DFT results

ZnCdP4 [No. 7] by r²SCAN+D3(BJ)-ATM → unit cell volume 253.7 Å³, number of formula units Z 2
NaAgCl2 [No. 164] by GGA-PBE → unit-cell volume (Z = 3) 271.3 Å³, volume per atom 22.61 Å³
yttrium sulfide [No. 11] by GGA-PBEsol → unit-cell volume 238.8 Å³, number of formula units Z 2
bcc cobalt by r²SCAN → cell volume V 21.88 Å³, number of atoms in the cell 2
Ba3Lu2Se6 [No. 139] by r²SCAN → unit cell volume (Z = 2) 727.7 Å³
Bi2CuO4 [P4/ncc] by r²SCAN → unit cell volume 422.2 Å³, number of formula units Z 4
Y4CuI5 [No. 12] by HSE → unit cell volume (Z = 2) 679.2 Å³
AuNbSe4 [P-1] by r²SCAN+rVV10 → volume of the unit cell 538.1 Å³, number of atoms in the cell 24
Sr2YNbO6 [P21/c] by r²SCAN+D3 → unit cell volume 279.2 Å³, number of atoms in the cell 20, volume per atom 13.96 Å³
BiAsSTe2 [No. 160] by PBE+D3(BJ) → unit cell volume (hexagonal axes, 30 atoms) 807.1 Å³
Zr2WV3 [No. 166] by PET-OMat-S (machine-learned potential) → unit-cell volume (hexagonal axes) 308.0 Å³, number of formula units Z 3
Ge4Si3C [P3m1] by SevenNet-l3i5 (machine-learned potential) → conventional cell volume (Z = 1) 155.1 Å³
Ca3Ag3Al [No. 12] by r²SCAN → unit cell volume 709.0 Å³, number of atoms in the cell 28
InGa3AsSb3 [P3m1] by GAM → unit cell volume 253.2 Å³, number of formula units Z 1, volume per atom 31.65 Å³
FeSi-type ruthenium monosilicide by r²SCAN+rVV10 → unit cell volume 103.4 Å³, number of formula units Z 4
Ba2CoLiN [No. 123] by DFT-LDA → cell volume V 112.1 Å³, number of atoms in the cell 5, volume per atom 22.43 Å³
In6Te3Se2S [No. 1] by vdW-DF3-opt2 → unit cell volume 351.4 Å³, number of formula units Z 1, volume per atom 29.28 Å³
Fe3Pt2Co3 [P-4m2] by PET-OMat-S (machine-learned potential) → volume of the conventional unit cell 100.5 Å³, number of formula units Z 1
thortveitite-type indium germanate [No. 12] by r²SCAN+D3(BJ) → unit-cell volume (Z = 2) 283.3 Å³
NbW [No. 221] by r²SCAN → cell volume V (Z = 1) 33.66 Å³
BeTaN2 [No. 186] by r²SCAN → cell volume (8 atoms) 75.92 Å³, volume per atom 9.490 Å³
In3GaN2As2 [No. 156] by PET-MAD-S 1.6 (machine-learned potential) → unit cell volume (8 atoms) 160.8 Å³, volume per atom 20.11 Å³
Ti2TaMoC3 [No. 2] by GGA-PBEsol → volume of the conventional unit cell 161.3 Å³, number of formula units Z 2, volume per atom 11.52 Å³
HfTa2N2 [No. 166] by r²SCAN → unit cell volume (hexagonal axes) 189.8 Å³, number of formula units Z 3
MoPdSi [No. 62] by GGA-PBEsol → unit cell volume 168.6 Å³, number of formula units Z 4
Sr5La19Bi3S29 [No. 1] by r²SCAN → cell volume V (56 atoms) 1425 Å³, volume per atom 25.45 Å³
CrAlO2Cl2 [No. 25] by r²SCAN+rVV10 → cell volume V 91.57 Å³, number of formula units Z 1
HfZr2TiSi4 [No. 6] by GGA-PBE → volume of the unit cell 271.0 Å³, number of formula units Z 2
MnIrGe [P63/mmc] by r²SCAN+rVV10 → volume of the unit cell 86.52 Å³, number of formula units Z 2, volume per atom 14.42 Å³
V6CN5 [P2/m] by GGA-PBEsol → cell volume V (12 atoms) 102.0 Å³
RuAl2 [No. 139] by GGA-PBE → volume of the conventional unit cell (6 atoms) 84.33 Å³
Pa2O3Br4 [C2/m] by r²SCAN+rVV10 → cell volume (18 atoms) 410.6 Å³